{"formula": "In3AlSbAs3", "sg": "Amm2", "xc": "MS-PBEl", "unit cell volume [Å³]": 465.3, "number of formula units Z": 2}
{"formula": "Ni2MgGe", "sg": "Fm-3m", "xc": "DFT-PBE", "cell volume [Å³]": 211.8, "number of atoms in the cell": 16}
{"formula": "calcium ferrite-type CaAl2O4", "xc": "rigid-ion Morse (force field)", "cell volume (Z = 4) [Å³]": 262.8}
{"formula": "Ba2CPNBr2", "sg": "Cm", "xc": "PET-MAD-S 1.6 (machine-learned potential)", "remark": "doubtful: it relaxed to a cell whose proportions differ from the given one's by over 8%", "cell volume V (Z = 2) [Å³]": 433.5}
{"formula": "HfO2", "sg": "P42/nmc", "xc": "PET-OMat-S+D3(BJ) (machine-learned potential)", "unit cell volume [Å³]": 66.16, "number of formula units Z": 2}
{"formula": "Ta2NbCN2", "sg": "Amm2", "xc": "AM05", "unit cell volume [Å³]": 137.5, "number of atoms in the cell": 12}
{"formula": "Ruddlesden-Popper K3Zn2F7", "xc": "PET-MAD-S 1.6 (machine-learned potential)", "unit cell volume [Å³]": 345.4, "number of atoms in the cell": 24, "volume per atom [Å³]": 14.39}
{"formula": "Sc4RhPd3", "sg": "P4/mmm", "xc": "DFT-PBEsol", "cell volume V [Å³]": 136.9, "number of atoms in the cell": 8, "volume per atom [Å³]": 17.11}
{"formula": "LiBi", "sg": "P4/mmm", "xc": "DFT-r2SCAN", "volume of the conventional unit cell [Å³]": 48.15, "number of formula units Z": 1, "volume per atom [Å³]": 24.07}
{"formula": "Zn2GeSiAs4", "sg": "I-42m", "xc": "r2SCAN+rVV10", "unit-cell volume (16 atoms) [Å³]": 347.7, "volume per atom [Å³]": 21.73}
{"formula": "TlIn2GaSe4", "sg": "I222", "xc": "DFT-r2SCAN", "volume of the conventional unit cell [Å³]": 440.5, "number of atoms in the cell": 16, "volume per atom [Å³]": 27.53}
{"formula": "Rb2CrCl4", "sg": "I4/mmm", "xc": "DFT-r2SCAN", "unit cell volume (Z = 2) [Å³]": 403.9}
{"formula": "Cu3PTe4", "sg": "I-42m", "xc": "DFT-r2SCAN", "unit cell volume (Z = 2) [Å³]": 409.4}
{"formula": "Cd6S2SeTe3", "sg": "P3m1", "xc": "PET-OMat-S (machine-learned potential)", "unit cell volume (Z = 1) [Å³]": 380.3, "volume per atom [Å³]": 31.69}
{"formula": "In3Sb2", "sg": "P-3m1", "xc": "HSE03", "conventional cell volume (Z = 1) [Å³]": 154.9, "volume per atom [Å³]": 30.97}
{"formula": "GaInN2", "sg": "I-42d", "xc": "DFT (LDA)", "unit cell volume (16 atoms) [Å³]": 206.1, "volume per atom [Å³]": 12.88}